DFT results

Within a learned potential, at 300 K with vibrations, on a structure that the potential relaxed and DFT didn't, the V-Ni compound V₃Ni₇ (C2/m) is found to have a V(300 K) from an ML potential including phonons of 11.33 A^3/atom.